Calculated properties

1. BaAg$_{2}$GeS$_{4}$ (I222, No. 23): r²SCAN isochoric heat capacity (50 K) 77.6 J/(mol K), isochoric heat capacity (100 K) 127.2 J/(mol K), isochoric heat capacity (200 K) 170.4 J/(mol K), isochoric heat capacity (298 K) 184.8 J/(mol K), isochoric heat capacity (600 K) 195.2 J/(mol K), isochoric heat capacity (1000 K) 198.4 J/(mol K)
2. Y$_{4}$FeRuCo$_{2}$ (Pm, No. 6): PBEsol+DMFT electronic heat capacity coefficient γ 52.792 mJ/(mol K²)
3. Zr$_{2}$VTe$_{4}$ (C2/m, No. 12): r²SCAN+rVV10 energy above hull 0.0 meV/atom, cohesive energy 4.80 eV/atom, states at Fermi level 0.37 per eV per atom, unenhanced Sommerfeld coefficient 6.09 mJ/(mol K²), density 6.75 g/cm³, formation energy with spin-orbit coupling -0.949 eV/atom
4. SrFeNiP2 (I-4m2): r²SCAN energy above hull 0.0 meV/atom, cohesive energy 4.43 eV/atom, states at Fermi level 0.39 per eV per atom, unenhanced Sommerfeld coefficient 4.55 mJ/(mol K²), density 5.11 g/cm³